Calculated properties

K0.5Ag0.5NbO3/KTa0.5Nb0.5O3 on K0.5Ag0.5NbO3(001) was studied in a dielectric-dependent hybrid + SOC, where its valence-band offset (first layer minus the second layer) equals 0.377 eV, its computed energy gap of the first layer equals 2.731 eV and its computed energy gap of the second layer equals 3.329 eV. Within r²SCAN, SrAuF4 (I4/mcm, no. 140) is found to have an n-type DOS effective mass of 26 mₑ, a NC (300 K) of 3.3e+21 cm⁻³, a gap to the next-higher conduction band in the same spin channel of 0.00 eV, a hole effective mass mp* of 41 mₑ, a hole DOS effective mass of 22 mₑ and an effective density of states in the valence band at room temperature of 2.6e+21 cm⁻³.